Q: What does PBEsol+DMFT give for CuPdAsO (No. 129) (ε_biax = -0.75% in the (001) plane)?
A: The electronic specific-heat coefficient γ is 11.796 mJ/(mol K²).

Q: What does PBEsol+DMFT give for Mo2WTa2 (No. 107)?
A: The electronic specific-heat coefficient γ is 6.725 mJ/(mol K²).

Task: estimate the PBEsol+DMFT result for Mo2Si3C5 (No. 160) (ε_biax = -1% in the (0001) plane).
Answer: electronic specific-heat coefficient γ 10.63 mJ/(mol K²)

Task: estimate the PBEsol+DMFT result for Pd3Co4 (No. 139).
Answer: electronic specific-heat coefficient γ 203.84 mJ/(mol K²)

Task: estimate the PBEsol+DMFT result for Sc3Pd2Ni (P4/mmm).
Answer: electronic specific-heat coefficient γ 8.892 mJ/(mol K²)

Task: estimate the PBEsol+DMFT result for NbHf3CN2 (No. 107).
Answer: electronic specific-heat coefficient γ 5.656 mJ/(mol K²)

Q: What does PBEsol+DMFT give for Ru2B3 (P63/mmc) (+2% biaxial strain in the (11-20) plane)?
A: The electronic specific-heat coefficient γ is 2.820 mJ/(mol K²).

Q: What does PBEsol+DMFT give for Ga2Rh2YMg (No. 164)?
A: The electronic specific-heat coefficient γ is 4.644 mJ/(mol K²).

Q: What does PBEsol+DMFT give for Nb3Ti (No. 129)?
A: The electronic specific-heat coefficient γ is 18.948 mJ/(mol K²).
Experiment gives Ti0.25Nb0.75 (alloy, Im-3m) a Sommerfeld coefficient of 10.4 mJ/(mol K²) (normal state, low-temperature specific heat).

Q: What does PBEsol+DMFT give for Ta2TiGe2 (No. 127)?
A: The electronic specific-heat coefficient γ is 3.655 mJ/(mol K²).

Task: estimate the PBEsol+DMFT result for Sn3FeRe2 (No. 65).
Answer: electronic specific-heat coefficient γ 67.92 mJ/(mol K²)

Task: estimate the PBEsol+DMFT result for BaRh3B2 (P6/mmm).
Answer: electronic specific-heat coefficient γ 4.122 mJ/(mol K²)

Task: estimate the PBEsol+DMFT result for CoPt2Ni3 (P-3m1).
Answer: electronic specific-heat coefficient γ 135.78 mJ/(mol K²)

Q: What does PBEsol+DMFT give for NiCo4Sc5 (No. 123)?
A: The electronic specific-heat coefficient γ is 28.29 mJ/(mol K²).

Task: estimate the PBEsol+DMFT result for VAu (P4/mmm) (remark: not the ground state).
Answer: electronic specific-heat coefficient γ 11.826 mJ/(mol K²)

Q: What does PBEsol+DMFT give for B2 RuTi (shear strain of +6.75% between the [110] and [001] directions)?
A: The electronic specific-heat coefficient γ is 1.310 mJ/(mol K²).